First-principles data

1. Ag3VSeS3 (R3m, rhombohedral): r2SCAN + SOC (remark: The undoped crystal's own electrons and holes change the coefficient by 10 μV/K or more up to 10¹⁸ per cm³ at 600 K and up to 10¹⁹ at 900 K, and the second set's often at heavier doping and lower temperature too. Those values hang on the gap, and on giving electrons and holes the same relaxation time. r2SCAN usually makes a gap too narrow. HSE06 gives these bands a gap of 1.67 eV) Seebeck tensor component Saa at 600 K without doping 603 μV K⁻¹, Seebeck tensor component Saa at 900 K without doping 442 μV K⁻¹, Seebeck tensor component Scc at 600 K without doping 595 μV K⁻¹, Seebeck tensor component Scc at 900 K without doping 433 μV K⁻¹
2. WC-type VN (P-6m2): r2SCAN, for the best-conducting or the mean polarisation (remark: above a zero of ε1 at 0.24 eV that is too damped to count) energy of the lowest-lying plasmon mode for the most conducting or the mean polarization 14.17 eV
3. Y2NiIr4Ge3 (P-4m2, tetragonal): r²SCAN Drude plasma frequency 2.78 eV, Fermi velocity vF (rms) 3.27 ×10⁵ m/s, ρ·λ 22.0 ×10⁻¹⁶ Ω m², lowest plasma frequency ωp 1.53 eV, largest principal plasma frequency 3.23 eV, best-axis ρλ 16.4 ×10⁻¹⁶ Ω m²
4. Pd(111)/WC-terminated ζ-Fe2N-type W2C(110) interface: r2SCAN+rVV10 interfacial work of separation 4.19 J m-2, work of adhesion (capped at twice the metal surface energy) 3.78 J m-2, contact angle 0 degrees, interfacial separation 1.62 Å
5. 2H-SnS2 (P-3m1): CHGNet 0.3.0+D3(BJ) (machine-learned potential) frequency of the lowest Γ-point optical mode (negative values denote imaginary frequencies) 150.6 cm^-1
6. Be2(BO3)(OH)·H2O (P1): r2SCAN+rVV10 and r2SCAN (remark: signs depend on the cell's orientation) piezoelectric stress constant (e31) 0.24 C m⁻², piezoelectric stress constant (e32) 0.11 C m⁻², piezoelectric stress constant (e33) 0.19 C m⁻², piezoelectric stress constant (e34) 0.18 C m⁻², piezoelectric stress constant (e35) -0.01 C m⁻², piezoelectric stress constant (e36) -0.03 C m⁻²
7. Y2BiO2 (I4/mmm, tetragonal): r²SCAN real part of the relative permittivity at 633 nm 0.38, imaginary relative permittivity (2nk) at 633 nm 0.43
8. Bi2In2Se5 (P-3m1, trigonal), electrons in the conduction band: HSE06 + SOC thermoelectric power at 300 K and a carrier density of 1e+18 cm⁻³ 10 μV K⁻¹, thermoelectric power at 300 K and a carrier density of 1e+19 cm⁻³ 10 μV K⁻¹, thermoelectric power at 300 K and a carrier density of 1e+20 cm⁻³ 8 μV K⁻¹, thermoelectric power at 300 K and a carrier density of 1e+21 cm⁻³ -23 μV K⁻¹
9. Sr2AlMoO6 (I4/mmm): r2SCAN+U vibrational Helmholtz free energy at 50 K 64 meV per atom, vibrational Helmholtz free energy at 100 K 63 meV per atom, vibrational Helmholtz free energy at 200 K 53 meV per atom, vibrational Helmholtz free energy at 298 K 36 meV per atom, vibrational Helmholtz free energy at 600 K -53 meV per atom, vibrational Helmholtz free energy at 1000 K -226 meV per atom
10. AgS2TaO7 (Cmcm, orthorhombic), (100)-plane biaxial strain: -1.6%: r2SCAN+D3(BJ) maximum distance from O to its first-shell neighbors 1.917 Å
11. Y6NiSb2 (P-62m, hexagonal): r2SCAN+rVV10 bulk resistivity times mean free path along the axis where the product is largest 73.7 ×10⁻¹⁶ Ω m², transport spin polarization Pt 61 %
12. Zr2PSe2 (C2/m): optPBE-vdW volume 23.1 Å3/atom